Calculations on W2Al in P-3m1 with r2SCAN yield a unit cell volume (Z = 1) of 46.46 Å³.

Calculations on AuAg in R-3m with MS2 yield a unit cell volume (hexagonal axes, 6 atoms) of 100.8 Å³ and a volume per atom of 16.79 Å³.

Calculations on Ca4Ag2CN in Amm2 with r2SCAN yield a unit cell volume (16 atoms) of 338.2 Å³ and a volume per atom of 21.14 Å³.

Calculations on GeBi2Te4 in R3m with rVV10 yield a unit cell volume (hexagonal axes, 21 atoms) of 716.8 Å³.

With LDA, we obtain for Mg2SnSiAs4 in I-4 a unit cell volume of 397.6 Å³ and a number of formula units Z of 2.

With mBEEF, we obtain for GdTlTe2 in R-3m a unit cell volume (hexagonal axes, 12 atoms) of 430.6 Å³.

Calculations on LaLuSc2O6 in P-3m1 with LDA yield a unit cell volume of 134.5 Å³ and a number of formula units Z of 1.

Calculations on Ba10YBi9O30 in P-1 with r2SCAN yield a unit cell volume (50 atoms) of 821.5 Å³ and a volume per atom of 16.43 Å³.

Calculations on Ta6NbC7 in R-3m with MACE-MPA-0 (machine-learned potential) yield a unit cell volume (hexagonal axes, Z = 3) of 470.8 Å³.

Calculations on Au2SiSe3 in Cc with r2SCAN+SOC yield a unit cell volume of 599.1 Å³ and a number of atoms in the cell of 24.

Calculations on MnNi3Be2 in Cmmm with r2SCAN yield a unit cell volume (12 atoms) of 120.2 Å³ and a volume per atom of 10.02 Å³.

With HSEsol, we obtain for CdSn2F9 in P-1 a unit cell volume of 814.6 Å³ and a number of atoms in the cell of 48.

Calculations on Ag3Co3Se5S in Cm with PBEsol yield a unit cell volume of 451.3 Å³ and a number of atoms in the cell of 24.

With PBEsol, we obtain for TiAgIn in F-43m a unit cell volume of 244.2 Å³ and a number of formula units Z of 4.

With MACE-MPA-0 (machine-learned potential), we obtain for Ta2CN in P3m1 a unit cell volume of 52.09 Å³ and a number of formula units Z of 1.

With PBEsol, we obtain for Mg10ZnAs in Amm2 a unit cell volume of 501.8 Å³, a number of formula units Z of 2 and a volume per atom of 20.91 Å³.